Calculations on GaVO4 (C2/m) with r2SCAN+U yield a bulk modulus of 162 GPa.

With PET-OMAD-S (machine-learned potential), we obtain for orthorhombic AsCa4NTe (Cmcm) a bulk modulus of 51 GPa.

Calculations on tetragonal Co4Mn3Si (I4/mmm) with DFT-r2SCAN yield a bulk modulus of 220 GPa.

With DFT-r2SCAN, we obtain for orthorhombic Fe6Ga6Ho (Immm) a bulk modulus of 128 GPa.

With DFT-r2SCAN, we obtain for tetragonal BaPd2Zn2 (I4/mmm) a bulk modulus of 69 GPa.

With DFT-r2SCAN, we obtain for hexagonal Cs4Se14Ta7 (P-6) a bulk modulus of 47 GPa.

Calculations on orthorhombic B4Co2Ti (Immm) with DFT-r2SCAN yield a bulk modulus of 287 GPa.

Calculations on Ti2Pt2Cu2InAl (P-4m2) with DFT-r2SCAN yield a bulk modulus of 169 GPa.

Calculations on La4GaSn3 (Pmm2) with DFT-r2SCAN yield a bulk modulus of 58 GPa.

Calculations on trigonal CoO2Se2Sr2Zn (P3m1) with DFT-r2SCAN yield a bulk modulus of 63 GPa.

With DFT-r2SCAN, we obtain for monoclinic Cr2Ga2V (C2/m) a bulk modulus of 105 GPa.

Calculations on Pd2AuAl (P4/nmm) with DFT-r2SCAN yield a bulk modulus of 165 GPa.

Calculations on orthorhombic BiCs2S3Tl (Pnma) with r2SCAN+rVV10 yield a bulk modulus of 13 GPa.

Calculations on B2 ScCu (Pm-3m) with PET-OMAD-S (machine-learned potential) yield a bulk modulus of 90 GPa.

With DFT-r2SCAN, we obtain for TiRu2O6 (P21212) a bulk modulus of 238 GPa.

With DFT-r2SCAN, we obtain for trigonal Ga2Ni2Zn (P-3m1) a bulk modulus of 140 GPa.

Calculations on tetragonal RhSi3Tb (I4mm) with DFT-r2SCAN yield a bulk modulus of 131 GPa.

With DFT-r2SCAN, we obtain for orthorhombic MgPd8Sb2 (Immm) a bulk modulus of 143 GPa.

Calculations on orthorhombic B6Ho2Re (Pbam) with DFT-r2SCAN yield a bulk modulus of 219 GPa.

Calculations on hexagonal BiHgRb (P6_3/mmc) with r2SCAN+rVV10 yield a bulk modulus of 22 GPa.

With DFT-r2SCAN, we obtain for tetragonal Ag2BaO4Sr (I4/mmm) a bulk modulus of 100 GPa.

Calculations on orthorhombic C7H8N4 (P2_12_12) with r2SCAN+rVV10 yield a bulk modulus of 13 GPa.

Calculations on cubic Cr4CuTe8Zn (F-43m) with r2SCAN+rVV10 yield a bulk modulus of 62 GPa.

Calculations on Mn3Si (Fm-3m) with DFT-r2SCAN yield a bulk modulus of 194 GPa.